r2SCAN predicts that Ga₂Pt₂SrBa [P3̄m1] has an E above hull of 52 meV per atom, a cohesive energy of 4.35 eV atom⁻¹, a DOS at the Fermi level of 0.54 per eV per atom, a bare Sommerfeld coefficient of 7.56 mJ/(mol K²), a ρ_calc of 8.24 g/cm^3 and a ΔEf with SOC of -0.843 eV atom⁻¹.
r2SCAN predicts that NiZr₂Si₃ [Fmmm] has an E above hull of 44 meV per atom, a cohesive energy of 5.81 eV atom⁻¹, a DOS at the Fermi level of 0.17 per eV per atom, a bare Sommerfeld coefficient of 2.34 mJ/(mol K²) and a ρ_calc of 5.69 g/cm^3.
r2SCAN predicts that GaFrGe [P6̄m2] has an E above hull of 0.0 meV per atom, a DOS at the Fermi level of 0.016 per eV per atom, a bare Sommerfeld coefficient of 0.12 mJ/(mol K²), a ρ_calc of 6.04 g/cm^3 and a ΔEf with SOC of -0.205 eV atom⁻¹.
r2SCAN gives AlZn₆Mn [P4/mmm] an E above hull of 72 meV per atom, a cohesive energy of 1.97 eV atom⁻¹, a DOS at the Fermi level of 0.30 per eV per atom, a bare Sommerfeld coefficient of 5.76 mJ/(mol K²) and a ρ_calc of 6.84 g/cm^3.
r2SCAN+rVV10 predicts that Pt₂Te₃ [R3̄m] has a gravimetric heat capacity (T = 300 K) of 0.159 J/g·K and a Cel of 1.0 J/(mol K).
r2SCAN, quasi-harmonic to first order, at constant pressure, with the electrons' part, if any gives chalcopyrite InCuTe₂ a heat capacity at constant pressure at room temperature (r2SCAN) of 98.0 J/(mol K).
r2SCAN predicts that Mo5B2P [I4/mcm] has a heat capacity at constant volume (50 K) of 28.0 J/(mol K), a heat capacity at constant volume (100 K) of 83.2 J/(mol K), a heat capacity at constant volume (200 K) of 140.8 J/(mol K), a heat capacity at constant volume (298 K) of 166.4 J/(mol K), a heat capacity at constant volume (600 K) of 189.6 J/(mol K) and a heat capacity at constant volume (1000 K) of 196.0 J/(mol K).
r2SCAN predicts that AlPtRhMn [I4̄m2] has an E above hull of 66 meV per atom, a cohesive energy of 5.38 eV atom⁻¹, a DOS at the Fermi level of 0.14 per eV per atom, a bare Sommerfeld coefficient of 1.32 mJ/(mol K²), a ρ_calc of 11.23 g/cm^3 and a ΔEf with SOC of -0.884 eV atom⁻¹.